Calculated properties

Compound  Symmetry  Case  Functional  Remark  Result
Co2 In2 Ir1 Sc5  P4/mbm, No. 127  -  DFT-r2SCAN  -  states at Fermi level with spin-orbit coupling 0.55 per eV per atom
ordered CuIn₀.₅Ga₀.₅O₂(101̄0)  P3̄m1, No. 164  outermost layer CuO₂, subsurface InGa  DFT-r2SCAN  -  surface energy 0.7 J/m2
O10 P2 Ti2 V1  P2₁/c, No. 14  -  r2SCAN+U  without LO-TO splitting  top optical phonon 1112 cm-1
Au3 La2 Rh2  C2/m, No. 12  -  DFT-r2SCAN  -  interband ε2 (3 eV) 16; interband ε2 (5 eV) 8.2
P6 Sn2 Sr5  Pbam, No. 55  -  r2SCAN+rVV10  -  energy above hull 13 meV/atom; cohesive energy 3.96 eV/atom; density 4.11 g/cm³; formation energy with spin-orbit coupling -1.037 eV/atom
HfNb4Mo5  P4/mmm  -  DFT-r2SCAN  -  permittivity at 633 nm (ε1) -4.5; permittivity at 633 nm (ε2) 19
As2 Cs2 Mo2 O16 Sn1 Ti1(21̄2)  P1̄, No. 2  -  DFT-r2SCAN  -  surface energy 0.4 J/m2
Ge3 S1 Se5  P3m1, No. 156  -  r2SCAN+D3(BJ)  -  volume 22 Å³/atom
MoP2S2  P63/mmc  (10-19) surface  r2SCAN+rVV10  may be polar  surface energy 1.2 J/m2
Br8 Co1 Na3 Tl3  R3̄m, No. 166  -  r2SCAN+U+rVV10  -  hole mass (in the ab plane) 2.1 m_e; hole mass (along c) 0.35 m_e
Au2 Cs3 I1  P4/mmm, No. 123  neutral V_Cs center (next to 4 Au, 6 Cs and 4 I), 24-atom supercell, referenced to the pure elements  MS-B86bl  doubtful: it includes the strain energy of another functional's geometry  defect formation energy 2.1 eV
Li1 O2 Ti1  I4₁/amd, No. 141  -  DFT-r2SCAN  the magnetic order is undecided  net moment 0.0 μB/atom